Simulation summary

formula; space group; theory; result
Au4Cu2Zn3; C2/m; HSE06; conventional cell volume (Z = 2) 275.6 Å³
MgNi2O3; Immm; r²SCAN; "unit cell volume 109.1 Å³; number of atoms in the cell 12; volume per atom 9.090 Å³"
Li2CN2; R-3m; r²SCAN; "volume of the conventional unit cell (hexagonal axes) 158.2 Å³; number of atoms in the cell 15"
BaZnO2; Cmcm; LDA; "volume of the conventional unit cell 234.9 Å³; number of atoms in the cell 16"
TaSiC2; P3m1; PBE; "unit-cell volume 49.89 Å³; number of formula units Z 1"
FeAu; P4/mmm; GAM; "unit cell volume 31.81 Å³; number of atoms in the cell 2"
Nb3Co3SnGeSi2; Pm; PBEsol; "conventional cell volume 152.1 Å³; number of formula units Z 1; volume per atom 15.21 Å³"
B11 TiAu; -; vdW-DF3-opt2; "volume of the conventional unit cell 66.89 Å³; number of formula units Z 2; volume per atom 16.72 Å³"